Computed values

According to MACE-MPA-0 (machine-learned potential), K4ZnP2 [R-3m, rhombohedral] has a conventional cell volume (hexagonal axes, Z = 3) of 717.8 Å³. At the DFT-r2SCAN level, Na3HF2 [Immm, orthorhombic] shows a conventional cell volume (12 atoms) of 150.8 Å³. At the vdW-DF3-opt2 level, NaInO2 [R-3m, rhombohedral] shows a conventional cell volume (hexagonal axes) of 150.0 Å³, a number of atoms in the cell of 12 and a volume per atom of 12.50 Å³. According to EAM (force field), Pd4FePt3 [I4/mmm, tetragonal] has a conventional cell volume of 227.8 Å³ and a number of formula units Z of 2. According to r2SCAN+rVV10, Cd4MgHgSe4Te2 [Pmm2] has a conventional cell volume (12 atoms) of 361.4 Å³ and a volume per atom of 30.12 Å³. According to DFT-r2SCAN, Li5GaF8 [P4_332, cubic] has a conventional cell volume of 548.2 Å³ and a number of formula units Z of 4. According to DFT-r2SCAN, MgCuSb [P6_3mc, hexagonal] has a conventional cell volume of 117.1 Å³ and a number of atoms in the cell of 6. At the DFT-r2SCAN level, Sr4Mo3O10 [I4/mmm, tetragonal] shows a conventional cell volume (Z = 2) of 451.5 Å³ and a volume per atom of 13.28 Å³. According to MACE-MPA-0 (machine-learned potential), MgNi2Al [P6_3/mmc, hexagonal] has a conventional cell volume (8 atoms) of 112.9 Å³ and a volume per atom of 14.12 Å³. At the r2SCAN+rVV10 level, MgIn2N2 [P63/mmc] shows a conventional cell volume (10 atoms) of 144.0 Å³. At the DFT-r2SCAN level, CuAgCdSiTe4 [I-4] shows a conventional cell volume (Z = 2) of 475.0 Å³ and a volume per atom of 29.68 Å³. According to WC, Ba2ZrSnO6 [P4/mmm, tetragonal] has a conventional cell volume of 145.1 Å³ and a number of atoms in the cell of 10. At the PBE+D3 level, BaB6 [Pm-3m, cubic] shows a conventional cell volume of 76.09 Å³, a number of atoms in the cell of 7 and a volume per atom of 10.87 Å³. According to DFT (LDA), Ge5S2SeTe2 [I4mm, tetragonal] has a conventional cell volume (20 atoms) of 457.8 Å³ and a volume per atom of 22.89 Å³. According to DFT-HSE06, Cu3TeS3F [R3m, rhombohedral] has a conventional cell volume (hexagonal axes, Z = 3) of 456.2 Å³. At the PET-OMAD-S+D3(BJ) (machine-learned potential) level, HfZr2S2Se4 [P3m1, trigonal] shows a conventional cell volume (9 atoms) of 196.3 Å³. At the vdW-DF2 level, Ti2TaNbC4 [P2/m, monoclinic] shows a conventional cell volume of 91.24 Å³, a number of formula units Z of 1 and a volume per atom of 11.41 Å³. At the DFT-HSE06 level, L12 ZrRh3 [Pm-3m, cubic] shows a conventional cell volume (Z = 1) of 59.86 Å³. According to HISS, MgLaYAl [F-43m] has a conventional cell volume of 432.9 Å³, a number of formula units Z of 4 and a volume per atom of 27.06 Å³. According to DFT-r2SCAN, Ti2CSn MAX phase has a conventional cell volume (Z = 2) of 119.3 Å³. According to PET-OMat-S (machine-learned potential), HfAgGa [Amm2, orthorhombic] has a conventional cell volume of 109.3 Å³, a number of formula units Z of 2 and a volume per atom of 18.21 Å³. At the DFT-PBE level, HfNbSiGeO8 [Cm, monoclinic] shows a conventional cell volume of 286.2 Å³ and a number of atoms in the cell of 24. At the DFT-PBEsol level, Ti3Ru2Rh [P4/mmm, tetragonal] shows a conventional cell volume (Z = 1) of 85.29 Å³. According to WC, Zr3TiS8 [Cmmm, orthorhombic] has a conventional cell volume of 524.6 Å³, a number of formula units Z of 2 and a volume per atom of 21.86 Å³. At the DFT (LDA) level, Co2ZrSi2 [I4/mmm, tetragonal] shows a conventional cell volume (Z = 2) of 128.9 Å³ and a volume per atom of 12.89 Å³. At the DFT-PBEsol level, Ta12Ir3Rh [Fm-3, cubic] shows a conventional cell volume of 1068 Å³ and a number of atoms in the cell of 64. At the MACE-MPA-0 (machine-learned potential) level, LuScMnFe3C4 [C2, monoclinic] shows a conventional cell volume (20 atoms) of 214.0 Å³ and a volume per atom of 10.70 Å³. At the MACE-MPA-0 (machine-learned potential) level, HfVAl2Sb2 [F222, orthorhombic] shows a conventional cell volume (Z = 4) of 461.4 Å³. At the r2SCAN+rVV10 level, Ag2HgI4 [P-42m] shows a conventional cell volume (7 atoms) of 256.5 Å³. At the TM level, LaIrSbO6 [P312, trigonal] shows a conventional cell volume (Z = 1) of 125.8 Å³. At the DFT (LDA) level, WIr3 [Pm-3m] shows a conventional cell volume (4 atoms) of 56.15 Å³. According to DFT-r2SCAN, RuB2 [Pmmn, orthorhombic] has a conventional cell volume (6 atoms) of 53.76 Å³ and a volume per atom of 8.960 Å³.